DFT results

We ran r2SCAN meta-GGA on ScCuSe2 [P-3m1] and found that its unit cell volume is 77.22 Å³ and its number of formula units Z is 1. When BiIn2Au3 [Cmcm, #63] is calculated with SevenNet-l3i5 (machine-learned potential), the cell volume (Z = 4) is 581.8 Å³ and the volume per atom is 24.24 Å³. We ran PET-OMat-S (machine-learned potential) on BiAsS3 [Pnma, #62] and found that its volume of the unit cell (Z = 4) is 506.6 Å³. We ran MACE-MPA-0 (machine-learned potential) on AgBaAs [P63/mmc, #194] and found that its unit cell volume is 169.7 Å³ and its number of atoms in the cell is 6. When SiSeF8 [P1, #1] is calculated with r2SCAN+rVV10, the cell volume V (Z = 2) is 283.8 Å³ and the volume per atom is 14.19 Å³. When SnScLi [F-43m, #216] is calculated with r2SCAN meta-GGA, the unit cell volume is 301.3 Å³ and the number of formula units Z is 4. We ran r2SCAN+D3(BJ) on C24H15PF6O8S8 [P-1, #2] and found that its unit cell volume (Z = 1) is 691.6 Å³. We ran r2SCAN meta-GGA on PtIrCoFe [P42/mmc, #131] and found that its conventional cell volume (Z = 2) is 106.6 Å³ and its volume per atom is 13.32 Å³. When SrTeV2O8 [C2/m, #12] is calculated with SCAN+rVV10 (remark: doubtful: the cell may not be fully relaxed), the unit cell volume is 364.4 Å³ and the number of formula units Z is 2. We ran r2SCAN meta-GGA on Zn7Hf6 [R-3m, #166] and found that its volume of the unit cell (hexagonal axes, 39 atoms) is 672.4 Å³. We ran DFT (PBEsol) on GaAlPAs [Pmc21, #26] and found that its cell volume is 172.0 Å³ and its number of formula units Z is 2. When SnMgS3 [C2/c, #15] is calculated with DFT (PBEsol), the unit cell volume (Z = 8) is 901.7 Å³ and the volume per atom is 22.54 Å³.